Computed values

Formula	Space group	Case	Theory	Electronic density of states near the Fermi level (within about 0.4 eV) [states/eV per atom]
rhombohedral Ir1 Mg4 Rh3	R-3m	neutral antisite Ir on the Mg sublattice (next to 3 Ir and 5 Rh), supercell size: 32 atoms	HSE06	0.451